{"formula": "Ba3Ga2NbO9", "sg": "P-3m1", "xc": "r2SCAN", "total magnetic moment per atom [Bohr magnetons per atom]": 0.1}
{"formula": "NdScGe", "sg": "I4/mmm, #139", "xc": "r2SCAN", "net moment of the non-4f electrons [μB per formula unit]": 1, "magnetization μ₀M without 4f moments [T]": 0.16, "spin polarization P at EF (%, excl. 4f moments)": 48}